First-principles data

Cl6 Cs2 I1 Ni1 (I4/mmm)
functional: r²SCAN+U+rVV10
energy above hull: 131 meV/atom
states at Fermi level: 0.09 per eV per atom
unenhanced Sommerfeld coefficient: 2.0 mJ/(mol K²)
density: 3.58 g/cm³
formation energy with spin-orbit coupling: -1.256 eV/atom

Mg2Zr (C2/m)
functional: DFT (r2SCAN)
energy above hull: 25 meV/atom
cohesive energy: 3.03 eV/atom
states at Fermi level: 0.65 per eV per atom
unenhanced Sommerfeld coefficient: 4.59 mJ/(mol K²)
density: 3.46 g/cm³